Compound  Space group  Method  Y 4d contribution to N(E$_F$) in states per eV per Y atom  C 2p contribution to N(E$_F$) in states per eV per C atom
Y2C  P63/mmc  r2SCAN  0.52  0.064